Task: estimate the r2SCAN+rVV10 result for InSe3 in P1.
Answer: nearest neighbours (Se–Se) 2.36 Å and nearest neighbours (In–Se) 2.54 Å